Computed values

r2SCAN predicts that Ac4PdO7 (C2/m) (remark: has imaginary modes; without LO-TO splitting) has a maximum zone-center phonon frequency (no LO-TO splitting) of 521 cm-1.
r²SCAN+rVV10 gives WMo3Te2Se6 (P-6m2) (remark: without LO-TO splitting) a maximum zone-center phonon frequency (no LO-TO splitting) of 349 cm-1.
r2SCAN gives geikielite (MgTiO$_{3}$) (R-3) an electron Fröhlich coupling constant of 5.30 and an average LO phonon energy of 88 meV.
r²SCAN+rVV10 gives LaCuOS(001) covered by Au$_{2}$O$_{3}$(110) a work of separation of 2.91 J/m2, a shortest distance across the interface of 1.81 Å and a potential step due to the interface dipole of 2.44 eV.
r²SCAN+rVV10 gives melt-quenched amorphous Nb$_{2}$O$_{5}$–Ta$_{2}$O$_{5}$–WO$_{3}$ (68.5 mol% Nb$_{2}$O$_{5}$, 11.7 mol% Ta$_{2}$O$_{5}$, 19.8 mol% WO$_{3}$) (remark: a learned potential made the glass) an average cation coordination number of 5.451, a mean bond distance of 1.942 Å and an energy of formation from the elements of -2.775 eV atom⁻¹.
r2SCAN gives PdCrIrO6 (P-31c) a N(E$_{F}$) of 0.27 per eV per atom.
r2SCAN predicts that YAgIn$_{2}$ (P4/mmm) has a net spin moment of 0.0 μB/atom.
r²SCAN+rVV10 predicts that Cs$_{2}$Pr$_{2}$ThTe$_{6}$ (C2/m) (remark: 4f levels left out) has a convex hull distance ΔE$_{hull}$ of 10 meV/atom, a theoretical density of 5.22 g cm⁻³ and a formation enthalpy with spin-orbit coupling of -1.586 eV atom⁻¹.
Boltzmann equation in r²SCAN predicts that Sc3InN2 (P63/mmc) has a wave-like tunneling fraction of the lattice thermal conductivity at 300 K from the Boltzmann transport equation with r2SCAN of 0.60 % and a r2SCAN average phonon linewidth-to-frequency ratio at 300 K of 0.8 %.
r2SCAN predicts that Ag$_{4}$AlF$_{7}$ (C2/m) has a m$_{e}$* of 0.53 mₑ.
r2SCAN gives Ac$_{6}$TeO$_{12}$ (R-3) an E$_{g}$ (r2SCAN, no SOC) of 3.16 eV.
r2SCAN predicts that TiNb$_{2}$Sb (Ama2) has a computed energy gap including spin-orbit interaction of 0.00 eV.
HSE06 predicts that GeSb2Se4 (I-4m2) (remark: doubtful: it includes the strain energy of another functional's geometry) has a ΔE$_{f}$ of -0.1 eV atom⁻¹.
r²SCAN+rVV10 gives C$_{17}$H$_{15}$BF$_{2}$N$_{2}$O$_{2}$ (P-1) an average QTAIM atomic volume of C of 10.2 Å^3, an average QTAIM atomic volume of H of 6.3 Å^3, an average QTAIM atomic volume of B of 1.2 Å^3, an average QTAIM atomic volume of O of 15.4 Å^3, an average QTAIM atomic volume of N of 13.3 Å^3 and an average QTAIM atomic volume of F of 16.1 Å^3.
r2SCAN predicts that crystalline W3Hf on amorphous ZrO2 with 2 O/nm² between them (remark: a learned potential made the glass; this method failed its lab check) has a metal gate effective work function of 3.870 eV.
r2SCAN predicts that YMg$_{2}$Cr$_{3}$S$_{8}$ (R-3m) has a square root of the per-axis mean-square displacement (MSD) of Y at 298 K of 0.099 Å, a square root of the per-axis mean-square displacement (MSD) of Mg at 298 K of 0.097 Å, a square root of the per-axis mean-square displacement (MSD) of Cr at 298 K of 0.080 Å and a square root of the per-axis mean-square displacement (MSD) of S at 298 K of 0.088 Å.
BLYP predicts that Ca$_{5}$Bi$_{2}$O$_{2}$ (P4/mmm) ((001) biaxial strain, ε = +1.2%) has a ΔE vs. the undeformed cell of 2.285 meV/atom and a direction-averaged in-plane stress σ$_{ip}$ (positive for tension) of 1.308 GPa.
r2SCAN predicts that the (100) surface of Ni3ZnN (Pm-3m) (remark: on the NiZn side of (100), C next to Ni, O to Ni and Zn) has a DFT-r2SCAN reaction barrier for CO$_{2}$ dissociation from the adsorbed molecular precursor of 0.37 eV and an adsorption energy ΔE$_{ads}$ of CO$_{2}$ dissociated into neighboring fragments, calculated with r2SCAN of -0.79 eV.
PBEsol gives LiRhSSe (R3m) a harmonic mean of the directional hole effective masses of 1.426 mₑ.
r²SCAN with HSE06 band edges predicts that P on S's site in CuBS2 (I-42d) has a (0/-1) thermodynamic transition level above the valence band edge of 1.16 eV and a (0/-1) thermodynamic transition level below the conduction band edge of 1.61 eV.
r²SCAN+rVV10 predicts that InSBr (P3m1) has a computed E$_{gap}$ of 2.7 eV.
r2SCAN predicts that CoZn$_{5}$ (P-62m) has a computed E$_{gap}$ of 0.0 eV.
r2SCAN gives YAuSi (Pmmm) a PDOS(E$_{F}$) of yttrium 4d orbitals per eV per atom of Y of 0.59, a PDOS(E$_{F}$) of gold 5d orbitals per eV per atom of Au of 0.073 and a PDOS(E$_{F}$) of silicon 3p orbitals per eV per atom of Si of 0.23.
PET-OMat-S (machine-learned potential) gives LiGaSe$_{2}$ (Pccm) (remark: doubtful: it includes the strain energy of another functional's geometry) an energy relative to the ordered Ibam structure of 7.814 meV/atom.
r²SCAN with HSE06 band edges gives a sulfur substitutional on fluorine (S$_\text{F}$) in SrSc$_{2}$F$_{8}$ (C2/m) (Wyckoff position 4g (0, 0.26, 0)) (remark: further charges may be stable) a full width at half maximum of the emission band at 300 K for hole capture at charge -1 of 0.72 eV.
PBEsol+DMFT at 600 K with a fixed double counting gives LuFe$_{4}$Al$_{8}$ (I4/mmm) a magnetic-ion character at the poorer band edge in DMFT, set to 0 if gapless or if a wide band determines the gap of 0.00 %.
r2SCAN predicts that RbKCdTe$_{2}$ (I-4m2) has a ΔE$_{f}$ of -0.8 eV atom⁻¹.
HSE06 + SOC gives a ZnCdSe (Zn fraction 0.1875)/AlPSb (Sb fraction 0.75) heterostructure, pseudomorphic on GaSb(110) (remark: this method failed a lab check: barrier for electrons) a conduction band lineup (AlP$_{0.25}$Sb$_{0.75}$ measured from Zn$_{0.1875}$Cd$_{0.8125}$Se) of 1.014 eV.
the study of a defect in HSE06 (with r²SCAN's lattice and size correction) gives an yttrium substitutional on strontium (Y$_\text{Sr}$) in SrAl$_{2}$S$_{4}$ (Fddd) a HSE06 donor ionization energy of 1.04 eV, a defect acceptor charge transition level (CTL) relative to E$_{V}$ from the HSE06 hybrid functional of 4.64 eV and a deepest defect level from the nearest band edge (HSE06) of 1.04 eV.
r2SCAN gives CrCoNi$_{6}$ (Amm2) an unscreened plasma frequency of 4.06 eV, an rms Fermi velocity ⟨v_F²⟩^(1/2) of 2.64 ×10⁵ m/s, a ρ·λ of 9.66 ×10⁻¹⁶ Ω m², a ħω_p,min of 3.79 eV, a plasma frequency along the direction where it is highest of 4.30 eV and a figure of merit ρλ along the optimal transport axis of 8.58 ×10⁻¹⁶ Ω m².
HSE06 predicts that TlAgS (Pnma) has a computed E$_{gap}$ of 1.1 eV.
HSE06 gives ZnFeSnO$_{4}$ (P4$_{1}$22) a largest unsigned sphere-projected magnetic moment among iron sites of 3.35 μB.